Calculated properties

We ran GGA-PBEsol on orthorhombic Sr2Cu3AgTe4 (C222) and found that its unit cell volume is 484.1 Å³, its number of atoms in the cell is 20 and its volume per atom is 24.20 Å³.
We ran HSE06+D3(BJ) on rhombohedral Hf3ZrSe8 (R-3m) and found that its volume of the unit cell (hexagonal axes) is 870.9 Å³, its number of formula units Z is 3 and its volume per atom is 24.19 Å³.
When hexagonal Mg2CoAl (P63/mmc) is calculated with GGA-PBEsol, the unit cell volume (8 atoms) is 131.2 Å³.
We ran r²SCAN+rVV10 on rhombohedral PdPtTe3 (R-3m) and found that its volume of the unit cell (hexagonal axes) is 711.6 Å³ and its number of formula units Z is 6.